Nb2Mn3Sn [No. 194] | r²SCAN | stiffness matrix element C11 235 GPa | stiffness matrix element C12 57.6 GPa | stiffness matrix element C13 64.6 GPa | stiffness matrix element C33 246 GPa | stiffness matrix element C44 73.0 GPa
SiO2 (silicon dioxide) [No. 15] | r²SCAN | ΔEf -3.00 eV/atom; vs measured: SiO2 (alpha quartz, P3121): formation enthalpy = -910.94 kJ/mol
ordered Ta2.5Nb0.5Mn2 [No. 123] | r²SCAN (remark: metallic, and in good metals electrons carry most of the heat) | bulk/shear modulus ratio 2.25 | longitudinal acoustic velocity 5.27 km s⁻¹ | transverse speed of sound 2.78 km s⁻¹ | vm 3.11 km s⁻¹ | Debye temperature 376 K | κ_min 0.99 W/mK
BaAl2P2 [No. 14], temperature: 300 K | r²SCAN | phonon frequency below which 50% of the heat is carried 37 1/cm | phonon frequency below which 90% of the heat is carried 142 1/cm
ordered In0.5Ga1.5O3 [No. 2] | r²SCAN | indium electric field gradient (Vzz) 6.02 ×10²¹ V/m² | quadrupole asymmetry parameter for indium 0.98 | In quadrupolar coupling constant CQ (absolute value) 112 MHz | highest-frequency In NQR line 17.2 MHz
ordered BaAg2In1.5Ga0.5 [No. 115], -0.5% [110] uniaxial strain | MACE-MPA-0 (machine-learned potential) | volume per atom 27.2 Å^3/atom
NaAmS2 [No. 166] | HSE06 | theoretical electronic band gap 1.35 eV
ordered BaAs1.25P1.75 [No. 1] | r²SCAN | me* 0.64 m_e
La2CuAlS5 [No. 36] | r²SCAN | 5d-projected electron count per La site in the occupied bands 1.8 | 4f-projected electron count per La site in the occupied bands 0.2 | occupied La 4f band centre relative to the VBM -1.88 eV | 3d-projected electron count per Cu site in the occupied bands 9.7 | occupied Cu 3d band centre relative to the VBM -1.82 eV | 3p-projected electron count per Al site in the occupied bands 1.6
Ba2LaTaO6 [No. 12], (11-1) surface, O-terminated, with LaTaO2 beneath, from the bulk band edges | HSE06 | surface ionization potential (IP) 5.90 eV
Cs3AlS3 [No. 14] | r²SCAN+rVV10 | Al–S nearest-neighbor distance 2.23 Å | Cs–S nearest-neighbor distance 3.33 Å
ordered Sr0.5Ca0.5S3 [No. 5], holes | HSE06+SOC | Seebeck coefficient α for a doping density of 1e+18/cm³ at 900 K 607 μV K⁻¹ | Seebeck coefficient α for a doping density of 1e+19/cm³ at 900 K 410 μV K⁻¹ | Seebeck coefficient α for a doping density of 1e+20/cm³ at 900 K 219 μV K⁻¹ | Seebeck coefficient α for a doping density of 1e+21/cm³ at 900 K 76 μV K⁻¹
Nb4InC2N [No. 187] | r²SCAN | absorption cross section per unit volume of a small sphere in water from 400 to 700 nm 12 μm²/μm³ | absorption cross section per unit volume of a small sphere in water from 700 to 1350 nm 5.7 μm²/μm³
a-Te0.51As0.25Ge0.24 | r²SCAN+rVV10 (remark: a learned potential made the glass; its conductivities tend to be high) | k_min(300 K) in the Cahill-Pohl model 0.27 W/mK | Cahill–Pohl κ_min in the high-temperature limit 0.28 W/mK | longitudinal acoustic velocity 2.38 km s⁻¹ | shear wave velocity 1.32 km s⁻¹
HfRu(110) [Pm-3m] deposited on PbSe(100) [Fm-3m] | r²SCAN+rVV10 (remark: this method failed a lab check: work of separation) | ideal work of separation 2.26 J m⁻²
CdSbP [No. 5], selenium-on-phosphorus substitution (Se_P), in the growth limit that most favours this defect | r²SCAN+rVV10 with HSE06 band edges | formation energy ΔEf with the Fermi level at the center of the bandgap 0.94 eV
Cu2InBS4 [No. 82] | r²SCAN | cv at 298 K 0.447 J g⁻¹ K⁻¹
ScTiCo4 [F-43m] | r²SCAN | net spin moment 0.66 μB/atom
Pb(OH)I (lead iodide hydroxide) [No. 62] | r²SCAN | rms vibrational amplitude of lead along a single axis at T = 0 K 0.043 Å | rms vibrational amplitude of oxygen along a single axis at T = 0 K 0.067 Å | rms vibrational amplitude of hydrogen along a single axis at T = 0 K 0.151 Å | rms vibrational amplitude of iodine along a single axis at T = 0 K 0.048 Å
La2NiPdO6 [No. 148] | r²SCAN+U | mean La Bader volume 17.5 Å³ | mean Ni Bader volume 8.1 Å³ | mean Pd Bader volume 10.5 Å³ | mean O Bader volume 11.4 Å³
CaYAl6 [No. 123] | r²SCAN | volume per atom 19.3 Å^3/atom
La6SnAs2Se3 [No. 12] | r²SCAN+rVV10 | Fermi-level DOS including spin-orbit effects 0.35 per eV per atom
TiNbGaAl [Pmmm], -1% biaxial strain in the (100) plane | PET-OMat-S (machine-learned potential) | volume per atom 16.1 Å^3/atom
C12H11NO3S2 [No. 2] | r²SCAN+rVV10 | mean C Bader volume 8.8 Å³ | mean H Bader volume 5.9 Å³ | mean O Bader volume 16.9 Å³ | mean N Bader volume 11.3 Å³ | mean S Bader volume 23.6 Å³
WNi6Pd [No. 123] | r²SCAN | modulus of rigidity 98.6 GPa | Young's modulus 259 GPa | Poisson's ratio 0.31 | ρ 11.5 g/cm³ | B 228 GPa | Ranganathan–Ostoja-Starzewski anisotropy index 0.60
BaFe2In9 [P6/mmm] | r²SCAN | 5p-projected electron count per Ba site in the occupied bands 6.0 | centroid of the occupied Ba 5p PDOS (EF = 0) -14.60 eV | 3d-projected electron count per Fe site in the occupied bands 6.9 | centroid of the occupied Fe 3d PDOS (EF = 0) -2.29 eV | 5s-projected electron count per In site in the occupied bands 1.2 | centroid of the occupied In 5s PDOS (EF = 0) -5.42 eV
Sr4Hg5La [P4/mmm] | SOGGA | ΔEf -0.55 eV/atom
Ba5HfN4F2 [Amm2] | r²SCAN | valence-band separation Ev1 − Ev2 0.02 eV
SrSn2 [No. 164] | PET-MAD-S 1.6 (machine-learned potential) | stiffness matrix element C44 26.86 GPa | polycrystalline Poisson's ratio ν (Hill average) 0.277 | vL (polycrystal) 3.448 km s⁻¹ | transverse elastic wave velocity in the polycrystal 1.915 km s⁻¹ | elastic Debye temperature θD 198.5 K
Sb2AsS2(20-1) [C2/m] deposited on Ge(110) [Fd-3m] | r²SCAN+rVV10 | ideal work of separation 0.593 J m⁻² | shortest nearest-neighbour distance across the interface 2.31 Å | interface dipole potential step ΔV -0.308 eV
La2CoFeO6 [No. 225] | r²SCAN+U | Co quadrupolar coupling constant CQ (absolute value) 0.727 MHz | highest-frequency Co NQR line 0.156 MHz | iron electric field gradient (Vzz) 0.006 ×10²¹ V/m² | quadrupole asymmetry parameter for iron 0.00 | oxygen electric field gradient (Vzz) 6.10 ×10²¹ V/m² | quadrupole asymmetry parameter for oxygen 0.00
diamond cubic Si [Fd-3m], interstitial Mn | r²SCAN with HSE06 band edges | E(+/0) - E_VBM 0.75 eV | donor ionization energy (+/0) 0.39 eV; vs measured: Si (Fd-3m): defect level above the valence band = 0.75 eV (for Mn, donor (0/+), interstitial), defect level below the conduction band = 0.43 eV (for Mn, donor, interstitial)